DFT results

Calculations on TiNiGe (space group Pnma, no. 62) with DFT-r2SCAN yield an electrons per atom (filled shells, Ge 4p) of 3.3 and a band centre from the Fermi level (filled shells, Ge 4p) of -3.70 eV. With DFT-r2SCAN, we obtain for Nb$_{4}$ZnC$_{2}$Sb (space group P-6m2, no. 187) an electrons per atom (filled shells, Sb 5s) of 1.5, a band centre from the Fermi level (filled shells, Sb 5s) of -10.41 eV, an electrons per atom (filled shells, Sb 5p) of 3.4 and a band centre from the Fermi level (filled shells, Sb 5p) of -4.15 eV. With DFT-r2SCAN, we obtain for Mg6TiO8 (space group Fm-3m) an electrons per atom (filled shells, Ti 3d) of 2.0, a band centre from the valence band top (filled shells, Ti 3d) of -2.98 eV, an electrons per atom (filled shells, O 2p) of 5.4 and a band centre from the valence band top (filled shells, O 2p) of -1.90 eV. Calculations on ordered LaHf$_{0.5}$Zr$_{0.5}$Pt (space group Ibam, no. 72) with DFT-r2SCAN yield an electrons per atom (filled shells, Zr 4d) of 3.0, a band centre from the Fermi level (filled shells, Zr 4d) of -2.36 eV, an electrons per atom (filled shells, Pt 5d) of 8.7 and a band centre from the Fermi level (filled shells, Pt 5d) of -4.03 eV. With DFT-r2SCAN, we obtain for PuScSn$_{6}$ (space group P4/mmm, no. 123) an electrons per atom (filled shells, Sn 5s) of 1.5, a band centre from the Fermi level (filled shells, Sn 5s) of -7.14 eV, an electrons per atom (filled shells, Sn 5p) of 2.5 and a band centre from the Fermi level (filled shells, Sn 5p) of -3.34 eV. Calculations on Ra(OH)Cl (space group Pnma) with DFT-r2SCAN yield an electrons per atom (filled shells, O 2p) of 5.3, a band centre from the valence band top (filled shells, O 2p) of -1.36 eV, an electrons per atom (filled shells, H 1s) of 0.3, a band centre from the valence band top (filled shells, H 1s) of -4.25 eV, an electrons per atom (filled shells, Cl 3p) of 5.8 and a band centre from the valence band top (filled shells, Cl 3p) of -1.35 eV. Calculations on Zr(HPO4)2·H2O (space group P21/c) with r²SCAN+rVV10 yield an electrons per atom (filled shells, Zr 4d) of 1.7, a band centre from the valence band top (filled shells, Zr 4d) of -3.68 eV, an electrons per atom (filled shells, H 1s) of 0.4, a band centre from the valence band top (filled shells, H 1s) of -6.68 eV, an electrons per atom (filled shells, P 3p) of 1.1 and a band centre from the valence band top (filled shells, P 3p) of -4.94 eV. With r²SCAN+rVV10, we obtain for KCu$_{2}$VCl$_{8}$ (space group P-1, no. 2) an electrons per atom (filled shells, K 3p) of 6.0, a band centre from the valence band top (filled shells, K 3p) of -12.81 eV, an electrons per atom (filled shells, Cu 3d) of 9.5, a band centre from the valence band top (filled shells, Cu 3d) of -1.66 eV, an electrons per atom (filled shells, V 3d) of 3.4 and a band centre from the valence band top (filled shells, V 3d) of -3.18 eV. With DFT-r2SCAN, we obtain for Hf$_{3}$Fe$_{4}$As$_{4}$ (space group Pm, no. 6) an electrons per atom (filled shells, As 4p) of 3.8 and a band centre from the Fermi level (filled shells, As 4p) of -4.46 eV. With DFT-r2SCAN, we obtain for Y$_{4}$CO$_{3}$ (space group P2/c, no. 13) an electrons per atom (filled shells, Y 4d) of 1.7, a band centre from the Fermi level (filled shells, Y 4d) of -3.98 eV, an electrons per atom (filled shells, C 2p) of 3.3, a band centre from the Fermi level (filled shells, C 2p) of -2.76 eV, an electrons per atom (filled shells, O 2p) of 4.9 and a band centre from the Fermi level (filled shells, O 2p) of -6.30 eV. Calculations on Y4Al (space group I4/m) with DFT-r2SCAN yield an electrons per atom (filled shells, Y 4d) of 2.0, a band centre from the Fermi level (filled shells, Y 4d) of -1.16 eV, an electrons per atom (filled shells, Al 3p) of 2.4 and a band centre from the Fermi level (filled shells, Al 3p) of -1.89 eV. Calculations on Ti$_{6}$Al$_{2}$N (space group P-3m1, no. 164) with DFT-r2SCAN yield an electrons per atom (filled shells, Ti 3d) of 2.9, a band centre from the Fermi level (filled shells, Ti 3d) of -1.55 eV, an electrons per atom (filled shells, Al 3p) of 2.7, a band centre from the Fermi level (filled shells, Al 3p) of -2.34 eV, an electrons per atom (filled shells, N 2p) of 4.1 and a band centre from the Fermi level (filled shells, N 2p) of -5.36 eV. With r²SCAN+rVV10, we obtain for AgBSe2 (space group P-1) an electrons per atom (filled shells, Ag 4d) of 9.8, a band centre from the valence band top (filled shells, Ag 4d) of -3.37 eV, an electrons per atom (filled shells, B 2p) of 2.3, an electrons per atom (filled shells, Se 4p) of 4.3 and a band centre from the valence band top (filled shells, Se 4p) of -2.52 eV. Calculations on 6H-zinc selenide (space group P6$_{3}$mc, no. 186) with DFT-r2SCAN yield an electrons per atom (filled shells, Zn 3d) of 10, a band centre from the valence band top (filled shells, Zn 3d) of -6.41 eV, an electrons per atom (filled shells, Se 4p) of 5.2 and a band centre from the valence band top (filled shells, Se 4p) of -2.49 eV. Calculations on K$_{3}$PaGe$_{2}$O$_{8}$ (space group P-3m1, no. 164) with DFT-r2SCAN yield an electrons per atom (filled shells, Ge 4s) of 0.6, a band centre from the valence band top (filled shells, Ge 4s) of -7.49 eV, an electrons per atom (filled shells, Ge 4p) of 1.0, a band centre from the valence band top (filled shells, Ge 4p) of -3.84 eV, an electrons per atom (filled shells, O 2p) of 4.9 and a band centre from the valence band top (filled shells, O 2p) of -2.43 eV. Calculations on Tl$_{4}$Sn$_{5}$S$_{12}$ (space group P-1, no. 2) with r²SCAN+rVV10 yield an electrons per atom (filled shells, S 3p) of 4.6 and a band centre from the valence band top (filled shells, S 3p) of -2.11 eV. Calculations on Ni$_{4}$Cu$_{2}$Zn$_{3}$ (space group C2/m, no. 12) with DFT-r2SCAN yield an electrons per atom (filled shells, Ni 3d) of 9.0, a band centre from the Fermi level (filled shells, Ni 3d) of -1.56 eV, an electrons per atom (filled shells, Cu 3d) of 9.8, a band centre from the Fermi level (filled shells, Cu 3d) of -3.17 eV, an electrons per atom (filled shells, Zn 3d) of 10 and a band centre from the Fermi level (filled shells, Zn 3d) of -7.52 eV. Calculations on C$_{9}$H$_{10}$EuNO$_{12}$ (space group P-1, no. 2) with r²SCAN+rVV10 yield an electrons per atom (filled shells, N 2p) of 3.3, a band centre from the valence band top (filled shells, N 2p) of -3.56 eV, an electrons per atom (filled shells, H 1s) of 0.4, a band centre from the valence band top (filled shells, H 1s) of -6.65 eV, an electrons per atom (filled shells, Eu 5d) of 1.1 and a band centre from the valence band top (filled shells, Eu 5d) of -3.71 eV. With r²SCAN+rVV10, we obtain for Cs4AuIBr2 (space group P2/m) an electrons per atom (filled shells, Cs 5p) of 6.0, a band centre from the valence band top (filled shells, Cs 5p) of -7.36 eV, an electrons per atom (filled shells, Au 5d) of 10, a band centre from the valence band top (filled shells, Au 5d) of -0.97 eV, an electrons per atom (filled shells, I 5p) of 5.7 and a band centre from the valence band top (filled shells, I 5p) of -0.91 eV. With r²SCAN+U, we obtain for BaNiF4 (space group Cmc21) an electrons per atom (filled shells, Ba 5p) of 5.9, a band centre from the valence band top (filled shells, Ba 5p) of -9.55 eV, an electrons per atom (filled shells, Ni 3d) of 8.1, a band centre from the valence band top (filled shells, Ni 3d) of -1.62 eV, an electrons per atom (filled shells, F 2p) of 5.8 and a band centre from the valence band top (filled shells, F 2p) of -2.58 eV. Calculations on FrAmBr$_{6}$ (space group R-3m, no. 166) with r²SCAN+rVV10 yield an electrons per atom (filled shells, Am 6d) of 2.4, an electrons per atom (filled shells, Am 5f) of 6.1, a band centre from the valence band top (filled shells, Am 5f) of -1.49 eV, an electrons per atom (filled shells, Br 4p) of 5.2 and a band centre from the valence band top (filled shells, Br 4p) of -1.55 eV. Calculations on La$_{3}$RuAg$_{2}$ (space group Immm, no. 71) with DFT-r2SCAN yield an electrons per atom (filled shells, La 5d) of 2.1, a band centre from the Fermi level (filled shells, La 5d) of -1.75 eV, an electrons per atom (filled shells, La 4f) of 0.2, a band centre from the Fermi level (filled shells, La 4f) of -1.59 eV, an electrons per atom (filled shells, Ru 4d) of 7.4 and a band centre from the Fermi level (filled shells, Ru 4d) of -1.90 eV. With DFT-r2SCAN, we obtain for Zr$_{3}$PdPt$_{2}$In$_{2}$Al (space group Amm2, no. 38) an electrons per atom (filled shells, Zr 4d) of 2.9, a band centre from the Fermi level (filled shells, Zr 4d) of -2.71 eV, an electrons per atom (filled shells, Pd 4d) of 9.2, a band centre from the Fermi level (filled shells, Pd 4d) of -4.18 eV, an electrons per atom (filled shells, Pt 5d) of 8.9 and a band centre from the Fermi level (filled shells, Pt 5d) of -4.21 eV. With DFT-r2SCAN, we obtain for Ti$_{2}$RuAl (space group P4/mmm, no. 123) an electrons per atom (filled shells, Ti 3d) of 2.9, a band centre from the Fermi level (filled shells, Ti 3d) of -2.37 eV, an electrons per atom (filled shells, Ru 4d) of 7.3, a band centre from the Fermi level (filled shells, Ru 4d) of -3.35 eV, an electrons per atom (filled shells, Al 3p) of 2.5 and a band centre from the Fermi level (filled shells, Al 3p) of -3.33 eV.